DFT results

tetragonal Sc2SeI4 (I4/mmm, tetragonal) by optB88-vdW -> unit cell volume 435.3 Å³, number of formula units Z 2
rhombohedral Mn-Pd-In-Bi compound Mn2Pd4InBi (R-3m, rhombohedral) by DFT-PBEsol -> unit cell volume (hexagonal axes) 394.9 Å³, number of atoms in the cell 24
monoclinic InGaNSb (Cm, monoclinic) by rVV10 -> conventional cell volume 346.0 Å³, number of atoms in the cell 16
orthorhombic La-Pd-Ag compound La2PdAg3 (Pmm2, orthorhombic) by DFT (r2SCAN) -> unit-cell volume 145.4 Å³, number of formula units Z 1
tetragonal Hf-Ta-Al compound HfTaAl2 (P4/mmm, tetragonal) by DFT-PBEsol -> volume of the conventional unit cell 68.99 Å³, number of formula units Z 1
orthorhombic Pb3S2Se (Immm, orthorhombic) by PET-OMAD-S (machine-learned potential) -> volume of the unit cell (Z = 2) 319.5 Å³
trigonal TiNbC (titanium niobium carbide) (P3m1, trigonal) by DFT-PBE -> cell volume V 40.71 Å³, number of atoms in the cell 3, volume per atom 13.57 Å³
tetragonal SrPbHf2O6 (strontium lead hafnium oxide) (I-42m, tetragonal) by MACE-MPA-0 (machine-learned potential) -> volume of the conventional unit cell (Z = 2) 281.9 Å³
orthorhombic Ti-Pd compound Ti2Pd3 (Cmcm, orthorhombic) by DFT-PBEsol -> volume of the conventional unit cell (Z = 4) 301.3 Å³
tetragonal Fe6MnGe (iron manganese germanide) (P4/mmm, tetragonal) by PET-OMat-S (machine-learned potential) -> unit cell volume (8 atoms) 92.04 Å³, volume per atom 11.51 Å³
orthorhombic AlS (aluminum sulfide) (Pnnm, orthorhombic) by DFT (r2SCAN) -> conventional cell volume 184.7 Å³, number of atoms in the cell 8, volume per atom 23.09 Å³
tetragonal Ba-In-Sn compound BaInSn3 (I4mm, tetragonal) by DFT (r2SCAN) -> unit-cell volume (10 atoms) 320.1 Å³
tetragonal La2ScAlO6 (lanthanum scandium aluminum oxide) (I4/m, tetragonal) by MACE-MPA-0 (machine-learned potential) -> cell volume V 244.3 Å³, number of formula units Z 2
rhombohedral Li2NbBiO6 (lithium niobium bismuth oxide) (R-3, rhombohedral) by optPBE-vdW -> unit cell volume (hexagonal axes, Z = 3) 348.4 Å³
tetragonal MnPd7As2Te2 (I4/mmm, tetragonal) by DFT (r2SCAN) -> unit cell volume 453.4 Å³, number of atoms in the cell 24
tetragonal perovskite SrSnO3 by DFT-PBE -> unit-cell volume (Z = 4) 273.2 Å³, volume per atom 13.66 Å³